Compound & Functional & Remark & Result \\
\hline
amorphous Cu75Zr25 & r2SCAN & a learned potential made the glass; some cells are partly ordered; this method failed its lab check & total thermal conductivity (T = 100 K) 2.06 W/(m·K); total thermal conductivity (T = 150 K) 2.91 W/(m·K); total thermal conductivity (T = 200 K) 3.71 W/(m·K); total thermal conductivity (T = 250 K) 4.51 W/(m·K); total thermal conductivity (T = 400 K) 6.89 W/(m·K); total thermal conductivity (T = 500 K) 8.47 W/(m·K) \\
a-W5Ir4Ta & r2SCAN & a learned potential made the glass; this method failed its lab check & total thermal conductivity (T = 600 K) 9.98 W/(m·K) \\